Calculated properties

hexagonal CuO in P6222, no. 180 by r2SCAN+rVV10 => net spin moment 0.0 μB/atom
La2MnFeSi4 in Amm2 by r2SCAN meta-GGA (remark: the magnetic order is undecided) => net spin moment 0.7 μB/atom
rhombohedral WMo2Te6 in R3m, no. 160 by optB88-vdW => net spin moment 0.0 μB/atom
orthorhombic CsNbMo2S6 in Amm2, no. 38 by r2SCAN+rVV10 => net spin moment 0.0 μB/atom
tetragonal Zr8CuCd in P4/mmm, no. 123 by r2SCAN+rVV10 => net spin moment 0.0 μB/atom
orthorhombic Li3AuS2 in Ibam, no. 72 by r2SCAN+rVV10 => net spin moment 0.0 μB/atom
orthorhombic Ra2MnO4 in Fmm2, no. 42 by r2SCAN+rVV10 => net spin moment 0.0 μB/atom
orthorhombic Sc3Fe4Ge4 in Immm, no. 71 by r2SCAN meta-GGA => net spin moment 0.0 μB/atom
tetragonal Sm2Pt2Ag in P4/mbm, no. 127 by r2SCAN meta-GGA (remark: 4f moments left out) => net spin moment 0.0 μB/atom
monoclinic MgSiO2(OH)2 in P21/c, no. 14 by r2SCAN+rVV10 => net spin moment 0.0 μB/atom
tetragonal BaCd2In2 in I4/mmm, no. 139 by DFT (PBEsol) => net spin moment 0.0 μB/atom
orthorhombic Li4Se3S in Pmn21, no. 31 by r2SCAN meta-GGA => net spin moment 0.0 μB/atom
trigonal ScAl2C2 in P-3m1, no. 164 by r2SCAN meta-GGA => net spin moment 0.0 μB/atom
NbRhP in Pnma by r2SCANh => net spin moment 0.1 μB/atom
tetragonal KInCl4 in I41/a, no. 88 by r2SCAN meta-GGA => net spin moment 0.0 μB/atom
cubic KBaNb2O6 in Fm-3m, no. 225 by r2SCAN meta-GGA => net spin moment 0.0 μB/atom